According to HSE06+D3, Cs₃KS₈W₂ (space group C2/c) has a ΔH_f of -1.04 eV per atom.
At the r²SCAN level, AuInTiZr (space group P4mm) shows a magnetization of 0.12 T and a degree of spin polarisation at the Fermi energy of 33 %.
According to r²SCAN, AlCu₃ (space group I4/mmm) has an unscreened Drude plasma energy of 8.73 eV, a smallest eigenvalue of the unscreened plasma frequency tensor of 8.45 eV, a lowest plasmon energy of 17.93 eV, a plasmonic quality factor −ε_1/ε_2 at 633 nm of 3.8, a solar absorptance of an opaque sample of 22 % and a T_vis of a 10 nm film of 54 %.
At the r2SCAN+rVV10 level, cubic ZrN(100) on an orthorhombic AlInN₂(010) [wurtzite (10-10)] substrate (remark: this method failed a lab check: work of separation) shows a W_sep of 2.18 J m-2.
At the r²SCAN level, Br₄Hg₇P₆ (space group P2₁/c) shows a bulk/shear modulus ratio of 2.05, a P-wave velocity V_P of 2.83 km/s, a shear-wave speed c_s of 1.54 km/s, an average speed of sound of 1.72 km/s, a characteristic Debye temperature Θ of 173 K and a minimum phonon thermal conductivity of 0.38 W m-1 K-1.
According to r2SCAN+rVV10 with HSE06 band edges, a nitrogen dopant on a tellurium site (NTe) in CdCu₂GeSe₂Te₂ (space group C2) (in the growth that favours it most) has a formation energy with the Fermi level at midgap of 2.70 eV.
At the r²SCAN level, Ag₅As (space group Amm2) shows an Ag-4d N(E_F) per eV per Ag atom of 0.040, an As-4s N(E_F) per eV per As atom of 0.044 and an As-4p N(E_F) per eV per As atom of 0.49.
According to r²SCAN, Gd₄Hf₃O₁₂ (space group P-1) has a DOS effective mass m_d* of the conduction band of 5.0 mₑ, an effective density of states for electrons at T = 300 K of 2.8e+20 cm⁻³, an energy separation to the next conduction band of the same spin of 0.04 eV, a hole effective mass of 6.9 mₑ, a hole DOS mass m_dh of 7.1 mₑ and an effective valence band density of states (300 K) of 4.8e+20 cm⁻³.